Computed values

We ran r2SCAN+rVV10 on RhGeTe3 in R-3 and found that its unit-cell volume (hexagonal axes) is 803.7 Å³ and its number of formula units Z is 6. We ran DFT (r2SCAN) on InTa4S8 in R3m and found that its unit-cell volume (hexagonal axes) is 783.1 Å³, its number of formula units Z is 3 and its volume per atom is 20.08 Å³. We ran EAM (force field) on Ti3Cu2Al2 in I4mm and found that its volume of the unit cell (14 atoms) is 222.6 Å³ and its volume per atom is 15.90 Å³. When W2SSe3 in P3m1 is calculated with GFN1-xTB (tight binding), the unit cell volume is 109.9 Å³ and the number of atoms in the cell is 6. When Ba4SeTe3 in Pmmm is calculated with DFT-PBEsol, the unit cell volume is 321.3 Å³ and the number of formula units Z is 1. When Ag6SbAsO8 in P23 is calculated with DFT (r2SCAN), the unit-cell volume (16 atoms) is 239.8 Å³. When HfTeSe4 in C2/m is calculated with r2SCAN+rVV10, the volume of the unit cell (12 atoms) is 320.6 Å³. When Ge2SiSe6 in C2/c is calculated with r2SCAN+rVV10, the unit cell volume is 959.8 Å³ and the number of atoms in the cell is 36. We ran r2SCAN+rVV10 on Y3SbTe2 in P-3m1 and found that its unit cell volume is 175.0 Å³ and its number of atoms in the cell is 6. When yttrium nickelate (YNiO3) in R-3c is calculated with DFT-PBEsol, the cell volume V (hexagonal axes, Z = 6) is 304.7 Å³. We ran DFT (LDA) on MoPtAl2 in P4/mmm and found that its unit-cell volume (4 atoms) is 56.83 Å³. We ran DFT (r2SCAN) on HfZr2Sn4Sb2 in C2 and found that its conventional cell volume is 407.5 Å³, its number of atoms in the cell is 18 and its volume per atom is 22.64 Å³. We ran DFT-PBEsol on Na4HF3 in Pm-3m and found that its unit cell volume is 101.1 Å³, its number of formula units Z is 1 and its volume per atom is 12.64 Å³. When Ga3Al2PAs4 in R3m is calculated with GFN1-xTB (tight binding), the volume of the conventional unit cell (hexagonal axes) is 683.4 Å³ and the number of formula units Z is 3. When ordered NiGe0.25Si0.75 in R3 is calculated with RPBE, the volume of the conventional unit cell (hexagonal axes, 24 atoms) is 295.1 Å³. We ran SevenNet-0 (machine-learned potential) on AgNiP in P-6m2 (remark: doubtful: it relaxed to a cell whose proportions differ from the given one's by over 8%) and found that its volume of the conventional unit cell (3 atoms) is 45.59 Å³. We ran DFT (LDA) on MgAgP in F-43m and found that its volume of the conventional unit cell is 214.2 Å³ and its number of atoms in the cell is 12. We ran DFT (r2SCAN) on Ti4AgIn in Cmmm and found that its unit cell volume is 213.2 Å³, its number of atoms in the cell is 12 and its volume per atom is 17.77 Å³. When ZnCuCr4Se8 in F-43m is calculated with DFT (LDA), the conventional cell volume is 1063 Å³ and the number of atoms in the cell is 56. We ran r2SCAN+rVV10 on SrSn3Te4 in P4/mmm and found that its volume of the unit cell is 266.0 Å³ and its number of atoms in the cell is 8. We ran PET-OMat-S (machine-learned potential) on YSeH in P63/mmc and found that its unit cell volume (Z = 2) is 100.8 Å³. When ordered Ba0.5Ca0.5O in Pmma is calculated with DFT-PBEsol, the conventional cell volume (8 atoms) is 137.1 Å³. We ran r2SCAN+rVV10 on CaCuScTe3 in Pnma and found that its volume of the conventional unit cell (Z = 4) is 630.0 Å³. We ran DFT (r2SCAN) on VMo2B2 in P4/mbm and found that its unit cell volume (10 atoms) is 107.8 Å³.